Simulation summary

Formula, Symmetry, System, Method, Remark, Result
Ca7AgPt24O48, "Cmmm, no. 65", -, r2SCAN meta-GGA, the magnetic order is undecided, net magnetic moment 0.01 μB/atom
Ti5Si3(0001)/Cu(111) interface, -, -, r²SCAN+rVV10, -, work of separation 3.20 J/m²; shortest distance across 2.31 Å; contact potential -0.491 eV
CaPd3V4O12, R-3, -, r²SCAN+U, -, field gradient Vzz (Ca) -0.67 ×10²¹ V/m²; field gradient's asymmetry (Ca) 0.20; quadrupole coupling size (Ca) 0.659 MHz; highest NQR line (Ca) 0.141 MHz
HfZrO4, Pc, "Si on Hf's site next to interstitial O, an ordered alloy", PBE0, the host may rearrange around O_i(+2), binding energy (positive if they attract) (Si_Hf(0) + O_i(+2) → Si_Hf–O_i(+2)) 1.54 eV
CsLiPuBr6, "P-31c, no. 163", -, r²SCAN+U, -, field gradient Vzz (Cs) -5.24 ×10²¹ V/m²; field gradient's asymmetry (Cs) 0.00; quadrupole coupling size (Cs) 0.435 MHz; highest NQR line (Cs) 0.093 MHz; field gradient Vzz (Li) -0.009 ×10²¹ V/m²; field gradient's asymmetry (Li) 0.00
CuPdSe2, "P-1, no. 2", -, r2SCAN meta-GGA, -, volume 20.9 Å³/atom
Mn5FeGe3, "P6_3/mcm, no. 193", "neutral vacancy on the Ge sublattice, 36-atom host supercell, chemical potentials taken from the elemental phases", HSE06 hybrid DFT, doubtful: it includes the strain energy of another functional's geometry, formation energy 0.00 eV
Li5NBr2, "Immm, no. 71", -, LAK, -, mean electron effective mass 0.39 m_e
VNi3(101) deposited on La2Hf2O7(110), -, -, r²SCAN+rVV10 with HSE06 band edges, this method failed a lab check: a barrier's change between two metals on one substrate, electron barrier 1.54 eV; hole barrier 4.36 eV
Ca2Sn(100)/Sr2Si(100), -, -, r²SCAN+rVV10 with HSE06 band edges, -, valence offset (film less substrate) 0.64 eV; conduction offset (film less substrate) 0.22 eV
Pt2CuZn, "P4/mmm, no. 123", -, optB88-vdW, "doubtful: the average over energy may be far from the value at the Fermi level itself, and can even change the other way", density of states within about 0.4 eV of the Fermi level 0.551 states/eV per atom
Sc3Pt2In3, P-62m, -, r2SCAN meta-GGA, -, field gradient Vzz (Sc) 3.92 ×10²¹ V/m²; field gradient's asymmetry (Sc) 0.36; quadrupole coupling size (Sc) 20.9 MHz; highest NQR line (Sc) 4.41 MHz; field gradient Vzz (In) -9.67 ×10²¹ V/m²; field gradient's asymmetry (In) 0.61
Sr2CuO2F2, "I4/mmm, no. 139", -, r2SCAN meta-GGA, -, volume 14.3 Å³/atom
Au4Bi, "Imma, no. 74", -, r2SCAN meta-GGA, -, mean Bader basin volume (Au) 19.9 Å³; mean Bader basin volume (Bi) 21.2 Å³
LaCoSn, "P4/nmm, no. 129", -, DFT (PBEsol), -, bulk modulus 67 GPa
RhGa4, "P-42_1c, no. 114", "(110) facet, 10.5 Å thin film", DFT (PBEsol), "doubtful: the cells may differ in a second way, such as a distortion that only some of them made, so their differences needn't come from the stated change", surface energy 0.88 J/m2
CuGa2AsTe2, "I-4m2, no. 119", "Ga-site Si, at the chemical potential limit most favorable to the defect", r²SCAN+rVV10 with HSE06 band edges, -, formation energy with Fermi level in mid gap 0.83 eV
ordered LiCl0.5I0.5, "I-42d, no. 122", "biaxially strained by +3% in the (001) plane, cell otherwise fixed", DFT (PBEsol), without LO-TO splitting, highest zone-center phonon frequency 355 cm-1
Pd4Cu2Ga, "P1, no. 1", -, r2SCAN meta-GGA, -, states at the Fermi level per eV per atom of its element (Pd 4d) 0.35; states at the Fermi level per eV per atom of its element (Cu 3d) 0.13; states at the Fermi level per eV per atom of its element (Ga 4s) 0.12; states at the Fermi level per eV per atom of its element (Ga 4p) 0.28
Mn2FePd8, C2/m, -, r2SCAN meta-GGA, -, "electrons per atom (filled shells, Mn 3d) 5.4; band centre from the Fermi level (filled shells, Mn 3d) -3.18 eV; electrons per atom (filled shells, Fe 3d) 6.3; band centre from the Fermi level (filled shells, Fe 3d) -4.13 eV; electrons per atom (filled shells, Pd 4d) 9.4; band centre from the Fermi level (filled shells, Pd 4d) -2.76 eV"
SrAg2S2, "P-3m1, no. 164", "(0001) facet, Ag-terminated, with S beneath", r2SCAN meta-GGA, -, surface energy 0.42 J/m2
AgAu2Sc2InO6, "C2/m, no. 12", -, HSEsol, -, calculated least direct gap 2.53 eV; density 8.08 g/cm³; energy above competing phases 19 meV/atom
Sc4InC2As, "P-6m2, no. 187", -, r2SCAN meta-GGA, -, field gradient Vzz (As) -21.2 ×10²¹ V/m²; field gradient's asymmetry (As) 0.00; quadrupole coupling size (As) 159 MHz; highest NQR line (As) 79.6 MHz
TiNb5NiPt, "Pmm2, no. 25", "biaxially strained by +1.5% in the (100) plane, cell otherwise fixed", DFT (PBEsol), -, calculated band gap 0.00 eV